## SiAs4Se4 [No. 164]
r2SCAN+D4 results
unit cell volume (9 atoms): 202.3 Å³

## MnSrF4 [No. 88]
r2SCAN+U results
cell volume: 352.1 Å³
number of formula units Z: 4

## Gd2Dy2B5 [No. 55]
PBE+U results
unit-cell volume (18 atoms): 336.6 Å³
volume per atom: 18.70 Å³

## In2GeSiO6 [No. 149]
hybrid DFT (HSE06) results
unit cell volume: 139.7 Å³
number of formula units Z: 1